Compound  Symmetry  Method  Number of electrons outside the atoms per formula unit
La12Co6Ga  Im-3  r2SCAN  0.59
monoclinic Cu₂Y₆C  P2₁/c  r2SCAN  0.47